DFT-PBEsol predicts that rhombohedral MgCdSeTe in R3m has a cell volume (hexagonal axes) of 362.6 Å³, a number of atoms in the cell of 12 and a volume per atom of 30.21 Å³.
OFR2 gives tetragonal Ir2PbB2 in I4/mmm a cell volume of 139.3 Å³, a number of formula units Z of 2 and a volume per atom of 13.93 Å³.
revTPSS gives cubic AlN (aluminum nitride) in Fm-3m a cell volume of 66.68 Å³ and a number of formula units Z of 4.
DFT-PBEsol predicts that rhombohedral CdZnGe2O6 in R3 has a cell volume (hexagonal axes) of 319.3 Å³ and a number of formula units Z of 3.
DFT-r2SCAN gives Sr4CuFeO8 in Cmmm a cell volume (28 atoms) of 362.3 Å³.
revPBE+D3(BJ) predicts that monoclinic Cd5HgS3Te2Se in Pm has a cell volume (12 atoms) of 341.7 Å³ and a volume per atom of 28.47 Å³.
MACE-MPA-0 (machine-learned potential) predicts that FePtAuCu in I-4m2 has a cell volume (8 atoms) of 115.7 Å³.
DFT-r2SCAN gives orthorhombic Ca3Mg2Zn in Cmcm a cell volume (24 atoms) of 709.7 Å³.
DFT-r2SCAN predicts that Sc2MnSn2 in C2/m has a cell volume of 440.6 Å³ and a number of formula units Z of 4.
DFT-HSE06 gives GeO2 in Cmcm a cell volume (Z = 8) of 258.0 Å³ and a volume per atom of 10.75 Å³.
optB88-vdW+U gives Ba2PbHfO6 in P4/mmm a cell volume (Z = 1) of 154.8 Å³ and a volume per atom of 15.48 Å³.
AM05 predicts that skutterudite CeOs4P12 has a cell volume of 517.1 Å³ and a number of formula units Z of 2.
PET-MAD-S 1.6 (machine-learned potential) predicts that tetragonal HfAg4 in I4/mmm has a cell volume of 180.0 Å³ and a number of atoms in the cell of 10.
BEEF-vdW gives monoclinic Pt4BiSb3Se4 in Cm a cell volume of 574.4 Å³ and a number of atoms in the cell of 24.
r2SCAN+rVV10 predicts that Rb3TlCl4 in P4/mmm has a cell volume (8 atoms) of 230.2 Å³.
DFT-HSE06 predicts that rhombohedral Pb3Sn2Se4Te in R3m has a cell volume (hexagonal axes) of 888.8 Å³ and a number of formula units Z of 3.
DFT-PBE predicts that trigonal Al4In4Sb5As3 in P3m1 has a cell volume of 490.6 Å³ and a number of atoms in the cell of 16.
DFT-PBEsol gives HfCoNiSi2 in I-4m2 a cell volume of 131.0 Å³, a number of atoms in the cell of 10 and a volume per atom of 13.10 Å³.
DFT-r2SCAN predicts that orthorhombic MgSi2O5 in Cmcm has a cell volume of 303.4 Å³ and a number of atoms in the cell of 32.
r2SCAN+rVV10 predicts that orthorhombic PbMgGeO4 in Pnma has a cell volume of 396.8 Å³ and a number of formula units Z of 4.
MACE-MPA-0 (machine-learned potential) gives Hf8NiPd in P4/mmm a cell volume (10 atoms) of 201.7 Å³.
DFT-PBEsol predicts that tetragonal ordered Sc0.6Ga0.4N in I4/mmm has a cell volume of 211.4 Å³ and a number of atoms in the cell of 20.
DFT-r2SCAN gives monoclinic La6AsPSe4 in C2/m a cell volume of 686.5 Å³, a number of formula units Z of 2 and a volume per atom of 28.60 Å³.
GAM gives trigonal Ga6PAs3Sb2 in P3m1 a cell volume (12 atoms) of 316.3 Å³ and a volume per atom of 26.36 Å³.
DFT-HSE06 predicts that monoclinic Sr4CdSnP2As2 in Pm has a cell volume (Z = 1) of 308.0 Å³.
DFT-r2SCAN gives tetragonal Nb5Mo3 in P4/mmm a cell volume of 136.1 Å³, a number of atoms in the cell of 8 and a volume per atom of 17.01 Å³.
DFT-r2SCAN predicts that NdZn3Sn in I4mm has a cell volume of 204.8 Å³, a number of atoms in the cell of 10 and a volume per atom of 20.48 Å³.
DFT-PBE gives TiNbAl2 in I-4m2 a cell volume of 132.9 Å³ and a number of formula units Z of 2.
DFT-PBEsol predicts that InGa4P3Sb2 in Cm has a cell volume of 484.3 Å³, a number of atoms in the cell of 20 and a volume per atom of 24.21 Å³.
DFT-PBEsol gives orthorhombic Cs2CdTe2 in Ibam a cell volume (Z = 4) of 882.1 Å³.
optB86b-vdW predicts that trigonal Sn5Si2C in P3m1 has a cell volume of 212.3 Å³ and a number of atoms in the cell of 8.
revTPSS gives PtS in P42/mmc a cell volume of 74.25 Å³ and a number of atoms in the cell of 4.